First-principles data

Ba₂MnZn₂As₂O₂ in I4/mmm | HSE06 | conventional cell volume (Z = 2): 352.6 Å³
LaBiS₃ (lanthanum bismuth sulfide) in Cmcm | HSE06+D3 | volume of the unit cell: 484.8 Å³ | number of atoms in the cell: 20 | volume per atom: 24.24 Å³
Hf₂NbN₃ (hafnium niobium nitride) in P3̄m1 | GGA-PBE | conventional cell volume (6 atoms): 68.27 Å³
SrAs (strontium arsenide) in P6̄2m | PET-OMat-S (machine-learned potential) | unit cell volume (12 atoms): 378.1 Å³